La8Zn7C8Sb (space group Cm) was studied in PBEsol, where its density equals 6.26 g/cm³, its energy above the convex hull of competing phases equals 62 meV per atom and its N(E_F) equals 0.70 per eV per atom.
Within r2SCAN with HSE06 band edges, Co on Li's site in Li3NbO4 (space group I-43m) (remark: further charges may be stable) is found to have a (4+/3+) defect level above the top of the valence band of 0.27 eV, a (4+/3+) defect level below the bottom of the conduction band of 5.24 eV, a (3+/2+) defect level above the top of the valence band of 1.10 eV, a (3+/2+) defect level below the bottom of the conduction band of 4.41 eV, a (2+/+) defect level above the top of the valence band of 2.30 eV and a (2+/+) defect level below the bottom of the conduction band of 3.22 eV.
Sr2Sb2Se5 (space group Ima2) was studied in r2SCAN+rVV10, where its average Bader volume per Sr atom equals 21.0 Å^3, its average Bader volume per Sb atom equals 26.0 Å^3 and its average Bader volume per Se atom equals 37.1 Å^3.
Within r2SCAN+rVV10, a-Hf0.52Si0.32La0.16O1.92 (remark: a learned potential made the glass) is found to have a c_v (harmonic, 100 K) of 0.142 J/g·K, a c_v (harmonic, 150 K) of 0.209 J/g·K, a c_v (harmonic, 200 K) of 0.262 J/g·K, a c_v (harmonic, 250 K) of 0.303 J/g·K, a c_v (harmonic, 300 K) of 0.335 J/g·K and a c_v (harmonic, 400 K) of 0.379 J/g·K.
Electrons in Sb2SeS2 (space group C2/m) was studied in HSE06 + spin-orbit coupling, where its highest power factor normalised by the relaxation time at 300 K equals 10 ×10¹⁰ W/(m K² s), its highest power factor normalised by the relaxation time at 600 K equals 22 ×10¹⁰ W/(m K² s) and its highest power factor normalised by the relaxation time at 900 K equals 29 ×10¹⁰ W/(m K² s).
Within r²SCAN, the (21-31) surface of Na3BaCa3 (space group P-6m2) is found to have a surface formation energy of 0.4 J/m².
Within r²SCAN, ytterbium oxysulfide (space group P-3m1) (T/K = 600) is found to have a cutoff frequency for 50% of the phonon heat transport in 100 nm grains of 79 cm-1 and a cutoff frequency for 90% of the phonon heat transport in 100 nm grains of 157 cm-1.
Within PBEsol, TiW3CN3 (space group P-6m2) is found to have a lowest Γ-point phonon frequency excluding acoustic modes (imaginary reported as negative) of 169.8 cm-1, a basal-plane ρ_e-ph at 300 K of 17.80 μΩ-cm, a c-axis ρ_e-ph at 300 K of 12.80 μΩ-cm, a dimensionless electron–phonon coupling λ_el-ph of 0.246 and an electron mean free path at 300 K of 11.17 nm.